First-principles data

Nb3Ru (Immm); r2SCAN; unit cell volume: 134.2 Å³; number of formula units Z: 2
HfRh3 (Pm-3m); MACE-MPA-0 (machine-learned potential); cell volume V: 61.86 Å³; number of atoms in the cell: 4